First-principles data

MnPdO4 [P21/c] was studied in GGA-PBEsol, where its largest spin moment on one atom equals 2.437 μB.

The (100) face of antiperovskite Sr3GeO [Pnma, orthorhombic] (top layer 2 Sr, then Ge) was studied in r2SCAN+rVV10, where its surface energy equals 0.76 J/m2.

LaZnSi [I-4m2, tetragonal] was studied in HISS+SOC, where its density of states within about 0.2 eV of the Fermi level equals 0.494 states/eV per atom.

Ta3NbMo2 [P4/mmm] was studied in r2SCAN meta-GGA, where its bulk modulus equals 217 GPa.

Within r2SCAN+rVV10, tetragonal CrO2 (100) on a cubic SrMg (100) substrate, coincidence cell 2 is found to have a work of separation of 4.61 J/m², a shortest distance across of 1.88 Å and a contact potential of 2.96 eV.

Within r2SCAN+D4, Ce3Al [P6_3/mmc, hexagonal] is found to have a spin moment of Ce of 0.76 μB.

Within r2SCAN meta-GGA, Ti2ReSi6 [C222, orthorhombic] is found to have a bulk modulus of 182 GPa.

Within r2SCAN meta-GGA, monoclinic Ag2Mo2O7 is found to have a bulk over shear modulus of 3.65, a longitudinal sound speed of 3.95 km/s, a transverse sound speed of 1.77 km/s, a mean sound speed of 1.99 km/s, a Debye temperature of 249 K and a minimum lattice thermal conductivity of 0.74 W/(m K).

CoIr3Sb4Te4 [R3, rhombohedral] (+1.2% (0001) biaxial strain) was studied in GGA-PBEsol, where its lowest optical phonon at the zone centre (negative if imaginary) equals 87.90 cm⁻¹.

Within r2SCAN meta-GGA, Mg3ZnCd [Imm2, orthorhombic] (at 1.5 GPa) is found to have a volume of 20.2 Å³/atom.

P63mc BeO(11-20) on Cmcm Gd3NbO7(111) was studied in r2SCAN+rVV10, where its work of separation equals 1.48 J/m², its shortest distance across equals 1.60 Å and its interface dipole equals 1.82 eV.

Within r2SCAN meta-GGA, SnGe2Si [I-42d] is found to have a net moment of 0.00 μB/atom.